First-principles data

Crystal, Space group, Case, Functional, Volume [Å³ per atom]
ScGaInAlN4, "Pm, no. 6", superlattice with 1/1 periodicity, DFT-r2SCAN, 12.9